According to r2SCAN+rVV10, AgHgNpCl6 (space group P312) has an energy above hull of 84 meV/atom, a cohesive energy of 3.33 eV/atom, a density of 5.31 g/cm³ and a formation energy with spin-orbit coupling of -1.405 eV/atom.
According to GGA-PBEsol, AlGeSe (space group R-3m) (carriers: holes, per-atom: 0.05) has a superconducting temperature with 0.05 holes per atom of 0.4 K, a superconducting temperature by anisotropic theory with 0.05 holes per atom of 0.6 K, an electron-phonon coupling λ with 0.05 holes per atom of 0.40 and a logarithmic mean energy of the phonons that couple with 0.05 holes per atom of 12.1 meV.
At the r2SCANh level, Na2SrPbCl6 (space group R3) shows a computed widest gap near the Fermi level of 5.460 eV and a computed gap between filled and empty levels of 5.460 eV.
According to r2SCAN+rVV10 shifted to the HSE06 gap, Sn5(BF4)F9 (space group P21/c) has a refractive index at long wavelengths of 1.74, an electronic permittivity of 3.04, a refractive index at 589 nm of 1.79, a birefringence at long wavelengths of 0.012, a birefringence at 589 nm of 0.016 and a Abbe number of 26.
At the r2SCAN+rVV10 level, F-43m ZnSe(110) on I-42d CuGaS2(101) shows a work of separation of 0.620 J/m², a shortest distance across of 2.32 Å and an interface dipole of -0.0360 eV.
According to r²SCAN, MgAl2PbO6 (space group R3) (using the MgAl2GeO6 cell parameters) has a shear modulus (Hill average) of 133.9 GPa, a Young's modulus (Hill average) of 347.2 GPa, an elastic constant C11 of 516.3 GPa, an elastic constant C12 of 249.3 GPa and an elastic constant C13 of 173.4 GPa.
According to r²SCAN, cupric selenide (space group P63mc) has a computed band gap of 0.0 eV.
According to r²SCAN, MgRh6Zn5 (space group Immm) has a mean Bader basin volume (Mg) of 4.9 Å³, a mean Bader basin volume (Rh) of 17.3 Å³ and a mean Bader basin volume (Zn) of 10.7 Å³.
According to r²SCAN, RbNaPtF6 (space group P312) has a distance to the next valence band of 0.00 eV.
At the r²SCAN level, SrCa2MgTe4 (space group R-3m) shows a density of 4.54 g/cm³, an energy above competing phases of 43 meV/atom and a cohesive energy of 3.79 eV/atom.
According to r²SCAN, HfTaNb (space group I4mm) has a formation energy of 0.1 eV per atom.
According to r²SCAN, LaNi4Si (space group Cmmm) has an absorption of a small sphere in water (400 to 700 nm) of 20 μm²/μm³ and an absorption of a small sphere in water (700 to 1350 nm) of 4.2 μm²/μm³.
At the GGA-PBEsol level, BaRu2GeP (space group I4mm) shows a volume of 20 Å³ per atom.
According to PET-OMat-S (machine-learned potential), MgCo3V4O12 (space group Im-3) has a lowest optical phonon at the zone centre (negative if imaginary) of -206.7 cm⁻¹.
At the r²SCAN level, RuZn3 (space group I4/mmm) shows a states at the Fermi level per eV per atom of its element (Ru 4d) of 0.55 and a states at the Fermi level per eV per atom of its element (Zn 3d) of 0.012.
According to r²SCAN, MnPd7Sb2 (space group I4/mmm) has a resistivity times mean free path along worst axis of 17.9 ×10⁻¹⁶ Ω m² and a spin polarisation of current of 19 %.
According to r²SCAN, orthorhombic tin difluoride has an elastic constant (C11) of 18.4 GPa, an elastic constant (C12) of 20.5 GPa, an elastic constant (C13) of 5.1 GPa, an elastic constant (C22) of 28.3 GPa, an elastic constant (C23) of 8.6 GPa and an elastic constant (C33) of 22.8 GPa.
At the r²SCAN level, Sc3VRu4 (space group P4/mmm) shows a mean Bader charge (Sc) of 1.48 e, a mean Bader charge (V) of 1.14 e and a mean Bader charge (Ru) of -1.39 e.
According to r2SCAN+rVV10, RbTl2TmCl6 (space group R-3) has an electron density of states mass of 0.92 m_e, an effective density of conduction states at 300 K of 2.2e+19 per cm³, a distance to the next conduction band of 0.67 eV, a hole mass of 3.1 m_e, a hole density of states mass of 3.3 m_e and an effective density of valence states at 300 K of 1.5e+20 per cm³.
At the r2SCAN with HSE06 band edges level, a Va_Sr center in distrontium zinc disilicate (space group P-421m) (remark: further charges may be stable) shows a unpaired electrons (charge -1) of 1 and a unpaired electrons (charge -2) of 0.00.
According to r²SCAN, BaLaMn2S5 (space group P4/mmm) has a log moment slope with log volume of 0.30 and a hydrostatic bulk modulus of 59.3 GPa.
At the r²SCAN level, Hf2N (space group P42/mnm) shows a quadrupole coupling size (N) of 0.162 MHz and a highest NQR line (N) of 0.127 MHz.
According to GGA-PBEsol, Co2Ni3 (space group I4/mmm) (remark: doubtful) has a magnetic moment of 1.0 μB per atom.
At the DD-RSH-CAM level, a Va_N center in spinel trigermanium tetranitride shows a transition level above valence band (0/-1) of 3.24 eV and a transition level below conduction band (0/-1) of 0.59 eV.